{"compound": "monoclinic GaSbS₄", "space_group": "P2/m", "method": "strained cells' stresses (r²SCAN+rVV10)", "longitudinal elastic modulus (AMSET input) [GPa]": 70}